Q: What does PBEsol+DMFT at 600 K with a fixed double counting give for La<sub>3</sub>NiZn<sub>3</sub> intermetallic (Imm2)?
A: The proportion of states on the magnetic ions at the poorer edge of the DMFT band gap, defined as 0 if the gap is absent or set by a broad band is 0.00 % and the electronic heat capacity coefficient by DMFT is 14.42 mJ/(mol K²).

Q: What does r²SCAN+rVV10 give for amorphous Hf<sub>0.7</sub>Nb<sub>0.3</sub>O<sub>x</sub> (remark: a learned potential made the glass)?
A: The vibrational entropy at 300 K is 2.37 k_B per atom and the E<sub>ZPE</sub> is 69.6 meV per atom.

Q: What does r2SCAN give for Zr<sub>4</sub>MnFe<sub>3</sub> intermetallic (P4/mmm)?
A: The energy above the hull (EAH) is 120 meV per atom, the E<sub>coh</sub> per atom is 5.02 eV/atom, the electronic density of states at the Fermi level N(E<sub>F</sub>) is 0.97 per eV per atom, the unenhanced Sommerfeld coefficient γ is 18.32 mJ/(mol K²) and the density is 7.12 g/cm^3.

Task: estimate the r²SCAN+rVV10 result for La<sub>4</sub>SnAs<sub>2</sub>S (P2/m).
Answer: energy above the hull (EAH) 69 meV per atom, E<sub>coh</sub> per atom 5.42 eV/atom, electronic density of states at the Fermi level N(E<sub>F</sub>) 0.17 per eV per atom, unenhanced Sommerfeld coefficient γ 3.28 mJ/(mol K²), density 5.94 g/cm^3 and DFT+SOC formation energy -1.729 eV/atom